crystal & space group & case & functional & band gap calculated within the local density approximation [eV] \\
\hline
Heusler GdPd$_2$Sn & - & compare: structure & DFT (LDA) & 0.00 \\
V2Ni3Si & R-3m & compare: mixture & DFT (LDA) & 0.00 \\